Compound	Space group	Method	Remark	Result
anatase-type SnO<sub>2</sub>	No. 141	rigid-ion Morse (force field)	-	unit-cell volume (Z = 4) 158.7 Å³
SnZn2Sb2	I4cm	r2SCAN	-	unit-cell volume 509.7 Å³; number of formula units Z 4
RbCaNpCl<sub>6</sub>	No. 163	r2SCAN+rVV10	-	unit-cell volume 599.4 Å³; number of atoms in the cell 18
LaYNpO<sub>6</sub>	No. 163	r2SCAN	-	unit-cell volume (18 atoms) 284.9 Å³
Zn<sub>5</sub>S<sub>2</sub>SeTe<sub>2</sub>	No. 160	LDA	-	unit-cell volume (hexagonal axes) 680.0 Å³; number of formula units Z 3
ScVFe<sub>2</sub>C	No. 123	PBEsol	doubtful	unit-cell volume 57.63 Å³; number of atoms in the cell 5; volume per atom 11.53 Å³
8H-ZnS	No. 186	r2SCAN	-	unit-cell volume 313.1 Å³; number of atoms in the cell 16
Cr<sub>2</sub>Zr<sub>2</sub>SiO<sub>12</sub>	No. 60	r2SCAN	-	unit-cell volume 1117 Å³; number of formula units Z 4; volume per atom 16.42 Å³
CsRb2As2Cl9	P-3m1	r2SCAN+rVV10	-	unit-cell volume (Z = 1) 395.2 Å³
KCu<sub>3</sub>S<sub>2</sub>	No. 166	vdW-DF-C09	-	unit-cell volume (hexagonal axes, 18 atoms) 318.3 Å³; volume per atom 17.69 Å³
SnGeS<sub>2</sub>Se<sub>2</sub>	No. 11	PBE+D3(BJ)	-	unit-cell volume 269.3 Å³; number of formula units Z 2
MgZn<sub>3</sub>S<sub>4</sub>	No. 156	LDA+U	-	unit-cell volume 155.6 Å³; number of formula units Z 1
In<sub>3</sub>AsTe<sub>3</sub>	No. 6	HSE06	-	unit-cell volume 239.4 Å³; number of atoms in the cell 7; volume per atom 34.20 Å³
AgAu<sub>3</sub>Cu<sub>2</sub>Sn<sub>2</sub>	No. 6	PBE	-	unit-cell volume 149.7 Å³; number of atoms in the cell 8; volume per atom 18.71 Å³
BaMg<sub>2</sub>N<sub>2</sub>	No. 164	BEEF-vdW	-	unit-cell volume (Z = 1) 80.79 Å³; volume per atom 16.16 Å³
In4As3Bi	P-43m	revTPSS	-	unit-cell volume 247.1 Å³; number of atoms in the cell 8
rock-salt YN	-	LAK	-	unit-cell volume 120.2 Å³; number of atoms in the cell 8; volume per atom 15.02 Å³
PtPdSe<sub>4</sub>	No. 12	rVV10	-	unit-cell volume 256.5 Å³; number of formula units Z 2; volume per atom 21.38 Å³
RbSc<sub>2</sub>F<sub>7</sub>	No. 65	r2SCAN+rVV10	-	unit-cell volume 282.4 Å³; number of formula units Z 2; volume per atom 14.12 Å³
InGaAl2N4	R3m	LDA	-	unit-cell volume (hexagonal axes) 279.3 Å³; number of atoms in the cell 24; volume per atom 11.64 Å³
NaHTe	R3m	r2SCAN	-	unit-cell volume (hexagonal axes, Z = 3) 219.1 Å³
LiNi<sub>20</sub>Si<sub>2</sub>B<sub>6</sub>	No. 225	r2SCAN	-	unit-cell volume 1096 Å³; number of formula units Z 4; volume per atom 9.450 Å³
Be<sub>2</sub>SnSiP<sub>4</sub>	No. 82	r2SCAN	-	unit-cell volume (16 atoms) 291.8 Å³
Zr3Si2	P4/mbm	r2SCAN	-	unit-cell volume (10 atoms) 187.3 Å³